First-principles data

Al1 Co5 Sc6 (space group Immm) was studied in r²SCAN, where its volume of the unit cell (24 atoms) equals 394.3 Å³. Within r2SCAN+U, Mn2GeO5 (space group C2/c) is found to have a volume of the unit cell of 379.2 Å³, a number of atoms in the cell of 32 and a volume per atom of 11.85 Å³. Within GGA-PBEsol, orthorhombic NbPO5 (space group Pnma) is found to have a volume of the unit cell of 411.0 Å³, a number of formula units Z of 4 and a volume per atom of 14.68 Å³. Ga2PSb (space group P-4m2) was studied in r²SCAN, where its volume of the unit cell (4 atoms) equals 97.62 Å³. Within HSE06, delafossite AgAlO2 (space group R-3m) is found to have a volume of the unit cell (hexagonal axes) of 132.4 Å³ and a number of atoms in the cell of 12. Y4Sb3Se (space group Cmmm) was studied in r²SCAN, where its volume of the unit cell (16 atoms) equals 455.4 Å³. GeSnO4 (space group Cmmm) was studied in AM05, where its volume of the unit cell equals 133.5 Å³, its number of formula units Z equals 2 and its volume per atom equals 11.12 Å³. Hf1 Mg1 Te2 (space group P63/mmc) was studied in r²SCAN, where its volume of the unit cell equals 198.7 Å³ and its number of atoms in the cell equals 8.